First-principles data

Sr2NiAgSi6 (Amm2) was studied in MACE-MPA-0 (machine-learned potential), where its conventional cell volume equals 372.1 Å³ and its number of formula units Z equals 2.
Cu3Co4 (R-3m) was studied in PBEsol, where its conventional cell volume (hexagonal axes, Z = 3) equals 226.7 Å³.